Calculated properties

crystal & space group & case & method & remark & result \\
\hline
LiTaO3 & R3c & Br migration by the interstitial mechanism, rhombohedral, charge +1 & HSE06 hybrid DFT & - & migration barrier (along [1 2 -1]) 1.24 eV \\
β-Ga2O3 & - & vacancy-assisted diffusion of substitutional Mg on Ga sites, -4 charge state & r2SCAN meta-GGA & The guest and the vacancy have formal charges of one sign, so they may repel, and be kept together only by the definition; this method missed its lab check & migration barrier (along [0 1 0]) 1.94 eV \\
Sr2CdTeO6 & P21/c & Sr migration by the vacancy mechanism, charge: 2, path: the easiest & r²SCAN on a learned potential's paths & - & migration barrier 2.64 eV \\
zinc-blende BAs & No. 216 & interstitial vanadium diffusion, neutral, unpaired electrons: 1 & HSE06 hybrid DFT & If the spin changes on the way, to 3 unpaired electrons, the barrier in r2SCAN could be as low as 2.75 eV; If the spin changes on the way, to 3 unpaired electrons, the barrier in HSE06 could be as low as 2.60 eV & migration barrier (in all three dimensions) 3.08 eV \\
rutile SnO2 & - & vacancy-assisted diffusion of substitutional La on Sn sites, -5 charge state & r2SCAN meta-GGA & The guest and the vacancy have formal charges of one sign, so they may repel, and be kept together only by the definition; this method missed its lab check & migration barrier (along [0 0 1]) 3.54 eV \\
ordered zinc-blende In0.5Ga0.5As & - & interstitial C (C_i) diffusion, neutral, unpaired electrons: 2 & RPA+ on HSE06's orbitals & The search reached its limit of time before it had tried every likely hop, so a lower path is likelier than usual; In r2SCAN, with 0 unpaired electrons, a form that isn't compact lies up to 0.2 eV below the one that the barrier counts from; In r2SCAN, at the highest saddle, a mostly filled level lies 0.22 eV above the host's conduction edge, so with that method's gap the defect may not hold this charge there; In HSE06 the form with 0 unpaired electrons is 0.08 eV lower, and its own barrier is 0.68 eV; The program warned of gap_may_close & migration barrier (within the (0 0 1) plane) 0.71 eV \\
InP & - & vacancy-assisted diffusion of substitutional Ge on In sites, -2 charge state & HSE06 hybrid DFT & - & migration barrier (in all three dimensions) 2.74 eV; top of the highest hop in which the guest moves 2.78 eV \\
bixbyite Sc2O3 & - & interstitial H (H_i) diffusion, +1 charge state & RPA+ on r²SCAN's orbitals & this method missed its lab check & migration barrier (in all three dimensions) 1.01 eV \\
ordered Cd0.125Zn0.875Se & No. 216 & interstitial Zn (Zn_i) diffusion, ion charge: 2, path: the easiest & HSE06 on a learned potential's paths & - & migration barrier 0.75 eV \\
TaN & P-6m2 & P migration by the vacancy mechanism, WC-type, on N's site, paired with a vacancy of N & r2SCAN meta-GGA & - & migration barrier (within the (0 0 1) plane) 5.12 eV; top of the highest hop in which the guest moves 4.33 eV \\
4H-SiC & - & interstitial P (P_i) diffusion, -1 charge state & RPA+ on r²SCAN's orbitals & this method missed its lab check & migration barrier (within the (0 0 1) plane) 1.32 eV \\
GaP & - & Ti migration by the interstitial mechanism, zinc-blende, charge +1, unpaired electrons: 3 & RPA+ on r²SCAN's orbitals & - & migration barrier (in all three dimensions) 1.84 eV \\
MgO & - & O migration by the vacancy mechanism, rock-salt, charge +2 & CCSD(T) embedded in RPA+ & not checked against measurements & migration barrier (one hop, over the shortest distance, 2.97 Å) 2.21 eV \\
corundum Al2O3 & - & interstitial H (H_i) diffusion, -1 charge state & HSE06 hybrid DFT & this method missed its lab check & migration barrier (in all three dimensions) 1.41 eV \\
Y2O3 & Ia-3 & C migration by the interstitial mechanism, bixbyite, charge -2 & r2SCAN meta-GGA & - & migration barrier (along [0 1 0]) 1.64 eV; upper bound on the migration barrier (in all three dimensions) 1.86 eV \\
ZnTe & - & interstitial P (P_i) diffusion, +1 charge state & HSE06 hybrid DFT & this method missed its lab check & migration barrier (in all three dimensions) 0.87 eV \\
bulk 2H-WS2 & - & interstitial Cl (Cl_i) diffusion, +1 charge state & HSE06 hybrid DFT & this method missed its lab check & migration barrier (within the (0 0 1) plane) 0.03 eV \\
YF3 & Pnma & K migration by the interstitial mechanism, orthorhombic, charge +1 & HSE06 hybrid DFT & - & migration barrier (along [0 1 0]) 0.53 eV \\
rutile TiO2 & No. 136 & interstitial Cl (Cl_i) diffusion, +1 charge state & r2SCAN meta-GGA & - & migration barrier (along [0 0 1]) 1.00 eV; upper bound on the migration barrier (within the (1 -1 0) plane) 1.10 eV; upper bound on the migration barrier (in all three dimensions) 1.12 eV \\
ordered Cd0.25Zn0.75Te & No. 215 & interstitial Te (Te_i) diffusion, path: the easiest & r²SCAN+rVV10 on a learned potential's paths & - & migration barrier 0.05 eV \\
SiO2 & - & F migration by the vacancy mechanism, α-quartz, on O's site, paired with a vacancy of O, charge +1 & r2SCAN meta-GGA & r2SCAN's barrier changed by +0.31 eV from the smaller supercell to the larger, so it may not be converged in the cell's size; The r2SCAN search in 72 sites also met a path whose top is at only about 4.1 eV; At the highest saddle the closed shell isn't the lowest electronic state; this method missed its lab check & migration barrier (in all three dimensions) 4.78 eV \\
zircon-type HfSiO4 & No. 141 & interstitial As (As_i) diffusion, +3 charge state & r2SCAN meta-GGA & - & migration barrier (in all three dimensions) 1.43 eV \\
blossite (Cu2V2O7) & - & Cu vacancy migration, ion charge: 2, path: the easiest & r²SCAN on a learned potential's paths & - & migration barrier 1.10 eV \\
BaTa(PO4)2 & No. 12 & interstitial Ba (Ba_i) diffusion, ion charge: 2, path: the easiest & r²SCAN on a learned potential's paths & - & migration barrier 1.93 eV \\
Ta3Ge & P42/n & Ta migration by the interstitial mechanism, path: the easiest & r²SCAN on a learned potential's paths & - & migration barrier 0.51 eV \\
ordered zinc-blende Si0.5Ge0.5 & - & interstitial vanadium diffusion, +2 charge state, unpaired electrons: 3 & r2SCAN meta-GGA & - & migration barrier (in all three dimensions) 1.45 eV \\
ZrO2 & P21/c & Ru migration by the interstitial mechanism, monoclinic, charge +1, unpaired electrons: 1 & r2SCAN meta-GGA & - & migration barrier (within the (1 0 0) plane) 2.95 eV; upper bound on the migration barrier (in all three dimensions) 3.54 eV \\
CdTe & - & interstitial Li (Li_i) diffusion, +1 charge state & RPA+ on r²SCAN's orbitals & this method missed its lab check & migration barrier (in all three dimensions) 0.32 eV \\
GaN & - & N vacancy migration, +3 charge state & HSE06 hybrid DFT & not checked against measurements & migration barrier (one hop, over the shortest distance, 3.18 Å) 2.96 eV \\
Tm3Al2 & P42/mnm & Tm migration by the interstitial mechanism, path: the easiest & r²SCAN on a learned potential's paths & - & migration barrier 0.27 eV \\
hexagonal La2O3 & No. 164 & interstitial P (P_i) diffusion, -1 charge state & r2SCAN meta-GGA & - & migration barrier (within the (0 0 1) plane) 1.07 eV; upper bound on the migration barrier (in all three dimensions) 1.77 eV \\
tetragonal SnO & No. 129 & interstitial Pd (Pd_i) diffusion, neutral & HSE06 hybrid DFT & - & migration barrier (within the (0 0 1) plane) 0.63 eV \\